KSr₂Ni₅Ge₅ (space group P4/mmm, tetragonal)
functional: r2SCAN+rVV10
unit cell volume: 1030 Å³
number of atoms in the cell: 52

3R-TaS₂
functional: PBE+D3(BJ)
unit cell volume (hexagonal axes, 9 atoms): 168.4 Å³

SiGe (space group Cm)
functional: Tersoff (force field)
unit cell volume: 340.4 Å³
number of formula units Z: 8
volume per atom: 21.27 Å³

HfZr (space group C2/m)
functional: r²SCAN
unit cell volume: 183.4 Å³
number of formula units Z: 4
volume per atom: 22.93 Å³

ordered Hf₀.₅Ti₀.₅O₂ (space group Pc, monoclinic)
functional: SevenNet-0 (machine-learned potential)
unit cell volume (12 atoms): 132.5 Å³

CaPdAuAl₂ (space group Fmm2, orthorhombic)
functional: HSE12s+SOC
unit cell volume (20 atoms): 394.8 Å³

hexagonal La₂O₃ (space group P-3m1, trigonal)
functional: HSE12s
unit cell volume (5 atoms): 81.19 Å³
volume per atom: 16.24 Å³

LiHgPS₄ (space group I-4, tetragonal)
functional: PET-MAD-S 1.6+D3(BJ) (machine-learned potential)
unit cell volume: 321.4 Å³
number of formula units Z: 2

PbGe₅SSe₅ (space group Pm, monoclinic)
functional: PET-OMAD-S (machine-learned potential)
unit cell volume: 273.3 Å³
number of formula units Z: 1
volume per atom: 22.78 Å³

HfNb3Zn4 (space group I4/mmm)
functional: r²SCAN
unit cell volume (16 atoms): 260.7 Å³
volume per atom: 16.29 Å³

Mn2PtO6 (space group P42/mnm)
functional: r2SCAN+U
unit cell volume: 176.0 Å³
number of atoms in the cell: 18
volume per atom: 9.780 Å³

FeCoPtNi₅ (space group P4/mmm, tetragonal)
functional: EAM (force field)
unit cell volume: 89.90 Å³
number of atoms in the cell: 8

KZnAs (space group P-6m2, hexagonal)
functional: HSE
unit cell volume (Z = 1): 80.88 Å³

Sc₆Fe₁₄Co₈Al (space group Fm-3m, cubic)
functional: r²SCAN
unit cell volume: 1602 Å³
number of formula units Z: 4
volume per atom: 13.81 Å³

TaPtAl (space group F-43m, cubic)
functional: r²SCAN
unit cell volume: 219.7 Å³
number of atoms in the cell: 12

WMn₃Pd₁₂ (space group P4/mmm, tetragonal)
functional: r²SCAN
unit cell volume (Z = 1): 237.9 Å³

Ba₂PtNiSb₂ (space group P-6m2, hexagonal)
functional: HSE
unit cell volume: 174.5 Å³
number of formula units Z: 1
volume per atom: 29.08 Å³

Ti₆W₃CoNi₂ (space group Cmmm, orthorhombic)
functional: GGA-PBEsol
unit cell volume (Z = 2): 343.3 Å³
volume per atom: 14.30 Å³

ScNi₂Al (space group P6₃/mmc, hexagonal)
functional: MS-B86bl
unit cell volume (Z = 2): 116.5 Å³

Zr₆PtSn (space group Pm-3, cubic)
functional: WC
unit cell volume: 163.2 Å³
number of formula units Z: 1
volume per atom: 20.40 Å³

TiVAl₂ (space group P4/mmm, tetragonal)
functional: DFT-LDA
unit cell volume: 57.28 Å³
number of formula units Z: 1

BeZn₃SeS₃ (space group Pmm2, orthorhombic)
functional: r²SCAN
unit cell volume: 151.4 Å³
number of formula units Z: 1

Ti₂VTeSe₄ (space group P-1, triclinic)
functional: r2SCAN+rVV10
unit cell volume: 1035 Å³
number of formula units Z: 6

Ga₂AlBN₄ (space group P-42m, tetragonal)
functional: r²SCAN
unit cell volume: 76.68 Å³
number of formula units Z: 1